Calculated properties

According to Boltzmann equation in the hybrid HSE06, PbSb2O6-type CaSb2O6 has a coherence (tunnelling) conductivity normalised to total κ_L at 300 K (HSE06 + BTE) of 1.58 %, a lattice thermal conductivity anisotropy κ_max/κ_min at 300 K (HSE06) of 3.07, a lowest principal lattice thermal conductivity κ_lat at T = 300 K with the HSE06 hybrid functional of 5.52 W/m·K, a HSE06 average phonon linewidth-to-frequency ratio at 300 K of 0.8 % and a mean phonon thermal conductivity at 300 K from Boltzmann transport with the HSE06 hybrid functional of 13.14 W/m·K. At the Boltzmann equation in the hybrid HSE06 level, MnVO4 (Imma) shows a coherence (tunnelling) conductivity normalised to total κ_L at 300 K (HSE06 + BTE) of 6.49 % and a HSE06 average phonon linewidth-to-frequency ratio at 300 K of 2.8 %. According to Boltzmann equation in the hybrid HSE06, Cu2InSe3 (Cc) has a coherence (tunnelling) conductivity normalised to total κ_L at 300 K (HSE06 + BTE) of 2.46 % and a HSE06 average phonon linewidth-to-frequency ratio at 300 K of 2.0 %. At the Boltzmann equation in the hybrid HSE06 level, monoclinic HfO2 (P21/c) shows a coherence (tunnelling) conductivity normalised to total κ_L at 300 K (HSE06 + BTE) of 2.90 %, a highest-to-lowest directional ratio of lattice thermal conductivity κ_l at 300 K obtained by solving the BTE with HSE06 of 1.28, a lattice thermal conductivity along the least conductive direction at 300 K (BTE, HSE06) of 10.32 W/m·K, an average phonon broadening relative to mode frequency at 300 K from the BTE with the HSE06 hybrid functional of 1.42 % and a κ_l,avg (HSE06, T = 300 K) of 12.13 W/m·K. In experiments on HfO2 (P21/c), the thermal conductivity is 1.14 W/(m K) (monoclinic). At the Boltzmann equation in the hybrid HSE06 level, Li2CdGeTe4 (I-42m) shows a coherence (tunnelling) conductivity normalised to total κ_L at 300 K (HSE06 + BTE) of 1.43 %, a highest-to-lowest directional ratio of lattice thermal conductivity κ_l at 300 K obtained by solving the BTE with HSE06 of 1.72, a lattice thermal conductivity along the least conductive direction at 300 K (BTE, HSE06) of 2.51 W/m·K, an average phonon broadening relative to mode frequency at 300 K from the BTE with the HSE06 hybrid functional of 1.65 % and a κ_l,avg (HSE06, T = 300 K) of 3.7 W/m·K.